DFT results

crystal; space group; functional; remark; wavenumber of the lowest-lying optical phonon at the Brillouin zone centre (negative if imaginary) [cm-1]
TiMo2SiC4; No. 156; SevenNet-0 (machine-learned potential); doubtful: it relaxed to a cell whose proportions differ from the given one's by over 8%; 33.76
Mg4CuZn; No. 97; HSE06; -; 116.7
Ti3Se; Cmcm; SevenNet-0 (machine-learned potential); doubtful: it relaxed to a cell whose proportions differ from the given one's by over 8%; 82.35
RbIrF6; R-3m; r2SCAN; doubtful; -174.3